Calculated properties

compound & symmetry & system & method & remark & result \\
\hline
MnNi2Al3 & Cmmm & - & r2SCAN & - & volume 12 Å³/atom \\
Na3OsH7 & P42/mnm & - & r2SCAN & - & mean Bader charge (Na) 0.85 e; mean Bader charge (Os) 0.38 e; mean Bader charge (H) -0.42 e \\
Ag3Sn2Ge3P6 & I-43m & Si_P center, in the growth environment that most promotes this defect & r2SCAN with HSE06 band edges & - & formation energy with Fermi level in mid gap 0.57 eV \\
melt-quenched amorphous Si0.95Al0.05O0.79N0.79 & - & - & r2SCAN+rVV10 & a learned potential made the glass & harmonic heat capacity (100 K) 0.198 J/(g K); harmonic heat capacity (150 K) 0.351 J/(g K); harmonic heat capacity (200 K) 0.489 J/(g K); harmonic heat capacity (250 K) 0.608 J/(g K); harmonic heat capacity (300 K) 0.709 J/(g K); harmonic heat capacity (400 K) 0.862 J/(g K) \\
La2Ni3Rh & R-3m & - & r2SCAN & - & mean interband ε2 from 800 to 2500 nm 41 \\
Cu2NiMn3(PO4)6 & P1 & - & r2SCAN+U & - & electrons per atom (filled shells, Cu 3d) 9.1; band centre from the valence band top (filled shells, Cu 3d) -4.04 eV; electrons per atom (filled shells, Ni 3d) 8.2; band centre from the valence band top (filled shells, Ni 3d) -1.64 eV; electrons per atom (filled shells, Mn 3d) 4.8; band centre from the valence band top (filled shells, Mn 3d) -4.81 eV \\
melt-quenched amorphous 74ZnO·15MgO·11GeO2 & - & - & r2SCAN+rVV10 & a learned potential made the glass & density 5.033 g/cm³; Young's modulus 94.2 GPa; mean coordination of the cations 4.20; mean bond length 1.963 Å; formation energy -1.78 eV/atom \\
Be2Am2GeO7 & P-421m & - & r2SCAN & - & electron mass (in the ab plane) 8.4 m_e \\